{"formula": "Mo3N2", "sg": "R-3c, rhombohedral", "xc": "r2SCAN", "compression modulus [GPa]": 332}
{"formula": "Mg3Hg3S4Te2", "sg": "P3m1, trigonal", "xc": "MACE-MPA-0 (machine-learned potential)", "volume per atom [Å^3/atom]": 28}
{"formula": "Ac2CuAlO6", "sg": "P4/mmm", "xc": "r2SCAN", "minimum Al–O interatomic distance [Å]": 1.90, "minimum Cu–O interatomic distance [Å]": 1.95, "minimum Ac–O interatomic distance [Å]": 2.74}
{"formula": "BaCu4F12", "sg": "Im-3m, cubic", "xc": "r2SCAN", "barium 5d density of states at the Fermi energy per eV per barium atom": 0.001, "copper 3d density of states at the Fermi energy per eV per copper atom": 0.28, "fluorine 2p density of states at the Fermi energy per eV per fluorine atom": 0.040}
{"formula": "Sc6GeTe4S", "sg": "C2/m, monoclinic", "xc": "PBEsol", "formation energy from the elements [eV/atom]": -1.3}
{"formula": "Ba3Sr4O7", "sg": "Immm", "case": "at 300 K", "xc": "r2SCAN", "phononic part of the thermal conductivity [W m⁻¹ K⁻¹]": 2.2, "phonon thermal conductivity of the isotopically pure crystal [W m⁻¹ K⁻¹]": 2.2, "polycrystalline lattice thermal conductivity (100 nm grain size) [W m⁻¹ K⁻¹]": 1.8, "lattice heat diffusivity [mm²/s]": 1.1, "C_V per unit volume [MJ/(m³ K)]": 2.01, "heat-capacity-weighted anharmonic phonon linewidth as a percentage of frequency": 7.1}
{"formula": "CaMgP2Se6", "sg": "R3, rhombohedral", "case": "p-type conduction", "xc": "r²SCAN+SOC", "absolute Seebeck coefficient S(T = 600 K) at doping level N = 1e+18 cm⁻³ [uV/K]": 732, "absolute Seebeck coefficient S(T = 600 K) at doping level N = 1e+19 cm⁻³ [uV/K]": 533, "absolute Seebeck coefficient S(T = 600 K) at doping level N = 1e+20 cm⁻³ [uV/K]": 336, "absolute Seebeck coefficient S(T = 600 K) at doping level N = 1e+21 cm⁻³ [uV/K]": 147}
{"formula": "antifluorite Na2S", "sg": "Fm-3m", "xc": "r2SCAN", "ΔE_hull [meV atom⁻¹]": 0.0, "E_coh [eV/atom]": 2.98, "crystal density [g cm⁻³]": 1.88, "expt.": "cohesive energy = 208 kcal/mol (298 K), density = 1.856 g/cm³ (C1)"}
{"formula": "HgZn4S5", "sg": "I-4, tetragonal", "xc": "r2SCAN", "low-frequency dielectric constant": 10}
{"formula": "Nb2V3Mo", "sg": "R-3m, rhombohedral", "case": "under biaxial strain of -3% in the (0001) plane", "xc": "r2SCAN", "calculated VBM–CBM gap [eV]": 0.0}
{"formula": "spinel cadmium chromium selenide", "sg": "Fd-3m, cubic", "xc": "r²SCAN+DMFT at 600 K with a fixed double counting", "magnetic-ion contribution to the states at the poorer edge of the DMFT gap (0 if there is no gap or a wide band sets it) [%]": 40, "average long-lived magnetic moment of the Cr atoms from DMFT [μ_B]": 3.22}
{"formula": "YGaNpO6", "sg": "P-31c, trigonal", "xc": "r2SCAN", "spacing between the uppermost valence band and the next one of like spin [eV]": 0.00, "depth of the opposite-spin valence-band top below the VBM [eV]": 0.55}